First-principles data

According to r2SCAN+rVV10, HfNI (R3̄m, rhombohedral) has a highest phonon frequency of 673 cm-1, a highest longitudinal phonon frequency at gamma of 664 cm-1, a mean phonon frequency of 263 cm-1, a Debye temperature of the mean phonon frequency of 504 K, a widest phonon gap of 154 cm-1 and a zero point energy of 48.9 meV/atom.